Computed values

GGA-PBEsol predicts that VNbO4 [P-4m2] has a calculated band gap E<sub>g</sub> of 0.0 eV. r²SCAN predicts that zinc mercury vanadium oxide (ZnHgV<sub>2</sub>O<sub>7</sub>) [#12] (C2 atomic arrangement with 67% mixed pairs) has a calculated band gap E<sub>g</sub> of 1.9 eV. HSE predicts that KHoSiS4 [P21] (remark: 4f levels left out) has a calculated band gap E<sub>g</sub> of 3.9 eV. r²SCAN gives yttrium cobalt nickel silicide (Y<sub>2</sub>CoNi<sub>4</sub>Si<sub>3</sub>) [#115] (under uniaxial strain of +2% in the [100] direction) a calculated band gap E<sub>g</sub> of 0.0 eV. HSE gives GaV4Te4Se4 [F-43m] a calculated band gap E<sub>g</sub> of 0.7 eV. HSE06+D3 gives Bi3AsTe3 [P21/m] a calculated band gap E<sub>g</sub> of 0.1 eV. HSE predicts that a random alloy of Gd0.75Bi0.25VO4 [I41/amd] has a calculated band gap E<sub>g</sub> of 4.2 eV. HSE predicts that CrP<sub>2</sub>O<sub>7</sub> [#14] has a calculated band gap E<sub>g</sub> of 1.9 eV. revPBE gives zinc-blende ZnSe a calculated band gap E<sub>g</sub> of 1.2 eV. When ZnSe (F-43m) is measured, the band gap is 2.71 eV (zincblende, 300 K). PBEsol+DMFT predicts that vanadium tantalum silicide (VTa<sub>2</sub>Si<sub>2</sub>) [#127] has a calculated band gap E<sub>g</sub> of 0.0 eV. r²SCAN gives barium magnesium silicide (BaMgSi) [#129] a calculated band gap E<sub>g</sub> of 0.0 eV. HSE predicts that manganese neptunium selenide (MnNpSe<sub>4</sub>) [#10] (remark: HSE06 closes the semilocal gap, though in our runs on magnetic salts it nearly always widened so narrow a gap, so its electrons may have settled in another state) has a calculated band gap E<sub>g</sub> of 0.0 eV. HSE gives Ba2BiGaO6 [Fm-3m] a calculated band gap E<sub>g</sub> of 0.3 eV. HSE predicts that Na2Pb2S3 [C2/m] has a calculated band gap E<sub>g</sub> of 1.9 eV. HSE06+D3 gives HfTiS<sub>2</sub>Se<sub>2</sub> [#12] a calculated band gap E<sub>g</sub> of 0.7 eV. HSE gives C15H12S4 [P21212] a calculated band gap E<sub>g</sub> of 2.6 eV. HSE gives C<sub>16</sub>H<sub>28</sub>CoN<sub>10</sub>O<sub>10</sub> [#2] a calculated band gap E<sub>g</sub> of 4.7 eV. DD-r2SCANH with spin-orbit coupling gives copper magnesium indium sulfide (CuMg<sub>2</sub>InS<sub>4</sub>) [#121] a calculated band gap E<sub>g</sub> of 2.8 eV. HISS gives the Au-Zr-Al compound Au<sub>2</sub>ZrAl [#123] a calculated band gap E<sub>g</sub> of 0.0 eV. HSE gives niobium nitride (Nb<sub>3</sub>N) [#167] a calculated band gap E<sub>g</sub> of 0.0 eV. CAM-B3LYP gives Cd<sub>2</sub>HgS<sub>2</sub>Te [#156] a calculated band gap E<sub>g</sub> of 2.6 eV. r2SCAN+rVV10 gives palladium tin ruthenium telluride (Pd<sub>2</sub>SnRuTe<sub>6</sub>) [#11] a calculated band gap E<sub>g</sub> of 0.0 eV. HSE predicts that bismuth tungsten oxide (Bi<sub>2</sub>WO<sub>6</sub>) [#41] (under an applied pressure of 2 GPa) has a calculated band gap E<sub>g</sub> of 3.1 eV. r²SCAN gives the (0 0 1) surface plane of niobium aluminum carbide (Nb<sub>3</sub>Al<sub>2</sub>C) [#213] (8.8 Å thick film) a calculated band gap E<sub>g</sub> of 0.0 eV.